Calculated properties

Crystal; Symmetry; Case; Theory; Remark; Result; measured
SrPd2P2; I4/mmm, #139; -; GGA-PBEsol; without LO-TO splitting; highest Γ-point phonon frequency 371 cm-1; -
K2PtSe2; Immm, #71; temperature: 300; Boltzmann equation in PET-MAD, on a structure that the potential relaxed and DFT didn't; -; "κ_C/(κ_P + κ_C) at 300 K (phonon BTE, ML potential) 3 %; Γ_4ph/Γ_total of heat-carrying modes (300 K, BTE, ML potential) 12 %; Λ_50 at 300 K (phonon BTE, MLIP) 22.4 nm"; -
ferroelectric LiNbO3; R3c; -; AM05; -; harmonic average of the effective mass of holes over crystal directions 1.853 m₀; -
Mg4ZnO5; I4/mmm, #139; -; r²SCAN; -; calculated electronic band gap 3.5 eV; -
Sc2AlSi2; P4/mbm, #127; -; r2SCAN+rVV10; -; "crystallographic density D_x 3.34 g/cm³; energy relative to competing phases -26 meV/atom; cohesive energy per atom 5.12 eV/atom; N(E_F) 0.31 per eV per atom"; -
Gd2NpO6; Immm; -; r²SCAN; -; "crystallographic density D_x 9.29 g/cm³; energy relative to competing phases 19 meV/atom; cohesive energy per atom 6.76 eV/atom"; -
Hf2N2Po; P6_3/mmc, #194; -; r2SCAN+rVV10; -; "crystallographic density D_x 11.73 g/cm³; energy relative to competing phases 74 meV/atom; cohesive energy per atom 6.62 eV/atom; N(E_F) 0.15 per eV per atom"; -
B2 nickel monoaluminide; Pm-3m, #221; -; a learned potential, on slabs that it relaxed and DFT didn't; -; "Wulff-averaged surface energy from slabs optimized by a machine learning interatomic potential without DFT relaxation 1.94 J/m2; surface area share of the dominant form in the equilibrium morphology (slabs relaxed by ML potential, not DFT) 97 %; equilibrium morphology flatness from MLFF-optimised slabs without DFT re-optimisation 1; elongation of the equilibrium crystal shape from slabs relaxed with a machine-learned potential rather than DFT 1; equilibrium morphology sphericity (slabs optimised by ML potential, not by DFT) 0.91"; -
TaW4Mo3; Cmmm, #65; -; EAM (force field); -; minimum optical phonon frequency ω_min at the Γ point (imaginary modes negative) 48.04 cm-1; -
BaMg2Cd4; I4/mmm, #139; -; r2SCAN+rVV10; -; "hyperbolic bandwidth 0.00 eV; chroma C* 2; lightness in CIE L*a*b* colour space 88; a* -1; color coordinate b* 2; lowest principal plasma energy 4.45 eV"; -
Hg3Ga2Te5Br2; Amm2, #38; -; vdW-DF-cx; -; V/N 32 Å³ per atom; -
ScAuGe; P63mc; -3% biaxial strain in the (0001) plane; GGA-PBEsol; -; "energy relative to the unstrained structure 30.04 meV/atom; average in-plane stress (tensile positive) -9.093 GPa"; -
Be2GeO4; R-3; -; r2SCAN+rVV10; -; "minimum optical phonon frequency at q = 0 125 cm-1; maximum phonon frequency ω_max at Γ (with NAC) 1014 cm-1"; -
Cs3Mg2F7; I4/mmm, #139; -; r²SCAN; -; "cesium p-band centre (occupied states only) -4.50 eV; DOS gap ΔE above the Cs p-derived band 0.05 eV"; -
K5AgS3; P-62m, #189; constrained to the K5AgSe3 lattice; GGA-PBEsol; -; minimum optical phonon frequency ω_min at the Γ point (imaginary modes negative) 48.67 cm-1; -
fcc calcium metal; -; -; GGA-PBEsol; -; "a-axis lattice constant 5.455 angstrom; crystallographic density D_x 1.640 g/cm³; mean nearest-neighbour (NN) spacing 3.857 angstrom; shortest Ca–neighbor distance in the first coordination shell 3.857 angstrom; longest Ca–neighbour distance in the first coordination sphere 3.857 angstrom"; a = 5.56 Å (fcc, X-ray diffraction), density = 1.55 g/cm³ (fc cubic, 293 K)